With r2SCAN+rVV10, we obtain for ZrI$_{2}$Cl (Pmm2) a cell volume (Z = 4) of 566.7 Å³.

With SCAN, we obtain for vacancy-ordered double perovskite rubidium hexabromotellurate (Fm$\bar{3}$m) a cell volume (36 atoms) of 1264 Å³.

Calculations on SnO$_{2}$ (tin dioxide) (P3$_{2}$21) with DFT (PBE) yield a cell volume (Z = 3) of 165.0 Å³.

Calculations on MnFeRhGe (F$\bar{4}$3m) with DFT (r2SCAN) yield a cell volume of 202.2 Å³, a number of atoms in the cell of 16 and a volume per atom of 12.63 Å³.

With DFT (r2SCAN), we obtain for NaLi$_{3}$GeO$_{4}$ (I4/m) a cell volume of 763.9 Å³, a number of atoms in the cell of 72 and a volume per atom of 10.61 Å³.

With DFT (PBEsol), we obtain for BaAl2Sn2 (I4/mmm) a cell volume (Z = 2) of 269.3 Å³.

Calculations on AlInGa2P3As (Cm, #8) with GFN1-xTB (tight binding) yield a cell volume of 367.4 Å³ and a number of formula units Z of 2.

With PET-OMat-S (machine-learned potential), we obtain for CrNbCN (R3m) a cell volume (hexagonal axes, 12 atoms) of 121.7 Å³.